- NiGaTe2 (P3m1), compare: mixture: BEEF-vdW against the same mixture relaxed again BEEF-vdW energy relative to the mixture of competing phases 53 meV atom⁻¹
- AgIr7 (P4/mmm), -1.5% biaxial strain in the (110) plane: DFT-PBEsol wavenumber of the lowest-lying optical phonon at the Brillouin zone centre (negative if imaginary) 53.45 cm-1
- MgMnNi2C (P4/mmm): DFT-r2SCAN absorption cross section per particle volume (C<sub>abs</sub>/V) for a small sphere immersed in water, 400 to 700 nm 18 μm²/μm³, absorption cross section per particle volume (C<sub>abs</sub>/V) for a small sphere immersed in water, 700 to 1350 nm 4.5 μm²/μm³
- CsH3Cd2S2O10 (C2/m), on the lattice of CsH3Cu2S2O10: HSE06+BSE ground-state direct-exciton binding energy 0.969 eV, refractive index n at 589 nm with electron-hole interaction 1.740